Calculated properties

According to r2SCAN meta-GGA, a Hf atom occupying a Fe lattice site in L12 Ni3Fe (1 in 8) (remark: doubtful) has a substitutional energy of -0.58 eV.